DFT results

La$_{3}$Tc$_{2}$O$_{10}$ (C2/m, #12) by r2SCAN => net spin moment 0.00 μB/atom
Y6Al2CO (Fm-3m) by r2SCAN => E$_{f}$ -1.05 eV atom⁻¹
C9H13N4NdO9 (P-1) by r²SCAN+rVV10 => per-atom electron population of the occupied N(2p) states 3.3, VBM-referenced center of mass of the occupied N 2p partial DOS -4.03 eV, per-atom electron population of the occupied H(1s) states 0.4, VBM-referenced center of mass of the occupied H 1s partial DOS -6.80 eV
FeNbTe$_{3}$ (P2$_{1}$/m, #11) by r²SCAN+rVV10 => mass per unit volume 6.59 g/cm³, energy relative to competing phases 6 meV per atom, E$_{coh}$ 4.21 eV atom⁻¹
Sn$_{3}$S$_{5}$ (P-1, #2) by r²SCAN+rVV10 => mass per unit volume 4.32 g/cm³, energy relative to competing phases 70 meV per atom, E$_{coh}$ 3.67 eV atom⁻¹
HfFe4As4 (P-3m1) by r²SCAN+rVV10 => net spin moment 0.00 μB/atom
Fe$_{2}$Pt$_{2}$O$_{7}$ (Fd-3m, #227), 300 K by r²SCAN+U => Λ$_{median}$ of heat-carrying phonons 66 nm, median velocity of the phonons responsible for heat conduction 3.7 km s⁻¹, τ$_{median}$ of heat-conducting phonons 19 ps
La$_{2}$TiVO$_{6}$ (P2$_{1}$/c, #14) by HSE06 => optical dielectric constant 6.01, refr. index 2.45, optical anisotropy Δn 0.015, optical reflectivity at photon energies below E$_{g}$ 0.177, electronic polarizability 18.6 Å³ per formula unit
ErBi$_{2}$O$_{4}$I (P4/mmm, #123), valence-band holes by HSE06 => peak thermoelectric power factor per relaxation time at room temperature 17 ×10¹⁰ W/(m K² s), peak thermoelectric power factor per relaxation time at 600 K 34 ×10¹⁰ W/(m K² s), peak thermoelectric power factor per relaxation time at 900 K 55 ×10¹⁰ W/(m K² s)
SrPd$_{4}$Te$_{2}$ (P4$_{2}$/mnm, #136) by r2SCAN => L* 74, color coordinate a* 3, CIE 1976 b* coordinate 3, C* (CIELAB color) 4
Sr$_{2}$GeAsN (P2$_{1}$/m, #11), 300 K by r2SCAN => a-axis lattice thermal conductivity of a single 100 nm grain 1.7 W/m-K, grain-interior phonon thermal conductivity parallel to b at 100 nm grain size 2.6 W/m-K, lattice thermal conductivity along the c axis within a single 100 nm grain 1.6 W/m-K
BaGa$_{2}$Te$_{4}$ (Cccm, #66) by HSE06 with spin–orbit coupling => 600 K conductivity-to-relaxation-time ratio (undoped) 0.00035 ×10¹⁸ per Ω m s, 900 K conductivity-to-relaxation-time ratio (undoped) 0.015 ×10¹⁸ per Ω m s
Bi2S2ICl (Pmm2) by r²SCAN shifted to the HSE06 gap with spin–orbit coupling => calculated blueshift of the absorption onset from the bandgap 0.39 eV, threshold energy for direct absorption of 10 per micrometer 1.64 eV, ideal solar cell efficiency for a 0.5 μm thick absorber with direct absorption only 21.3 %
La$_{2}$Au$_{6}$Al$_{3}$ (R-3c, #167) by r2SCAN => ε$_{2}$^inter(0.5 eV) 99, ε$_{2}$^inter(0.75 eV) 68, ε$_{2}$^inter(1 eV) 43, ε$_{2}$^inter(1.25 eV) 30, ε$_{2}$^inter(1.5 eV) 24, ε$_{2}$^inter(2 eV) 17
MnPt$_{3}$ (P6$_{3}$/mmc, #194) by r2SCAN => magnetization 0.85 T, electron spin polarisation at ε$_{F}$ 19 %; vs observed: MnPt3 (AuCu3 type, Pm-3m): saturation magnetisation 0.8 T (80 K)
BiMnS$_{2}$Br (C2/m, #12) by r2SCAN => Br quadrupolar coupling magnitude 85.2 MHz, highest ν$_{NQR}$(Br) 42.8 MHz
MnScInSe$_{3}$ (Cmcm, #63) by r²SCAN+rVV10 => elastic tensor component C$_{44}$ 7.5 GPa, elastic tensor component C$_{55}$ 29.4 GPa, elastic tensor component C$_{66}$ 24.4 GPa
Y2Ni4AlSi3 (P-4m2) by r2SCAN => volume per atom 15.0 Å³/atom
Lu$_{3}$HfPd$_{4}$ (Cm, #8), uniaxial strain ∥ [001]: +0.8% by r2SCAN => lowest ω$_{opt}$(Γ) (< 0 if imaginary) 29.59 cm⁻¹
KAlS2 (R-3m) by LDA (remark: without LO-TO splitting) => top zone-centre optical mode 428 cm⁻¹
germanium(IV) selenide (P6$_{3}$mc, #186), -3% isotropic strain within the (0001) plane by r²SCAN+rVV10 => lowest ω$_{opt}$(Γ) (< 0 if imaginary) 21.85 cm⁻¹
Cs$_{2}$Rb$_{2}$HgSb$_{2}$ (R-3m, #166) by r²SCAN+rVV10 => per-atom electron population of the occupied Cs(5p) states 6.0, VBM-referenced center of mass of the occupied Cs 5p partial DOS -9.53 eV, per-atom electron population of the occupied Rb(4p) states 6.0, VBM-referenced center of mass of the occupied Rb 4p partial DOS -12.19 eV, per-atom electron population of the occupied Hg(5d) states 9.9, VBM-referenced center of mass of the occupied Hg 5d partial DOS -7.12 eV
HfW$_{4}$Si$_{3}$C$_{8}$ (P3m1, #156), +3% biaxial strain in (0001), no Poisson relaxation by r2SCAN => density of states within about 0.4 eV of the Fermi energy 0.451 states/eV per atom, ΔE vs. the undeformed cell 32.00 meV per atom, average in-plane stress (tensile positive) 13.13 GPa
AgPtPd$_{2}$ (P4/mmm, #123) by EAM (force field) (remark: without LO-TO splitting) => top zone-centre optical mode 208 cm⁻¹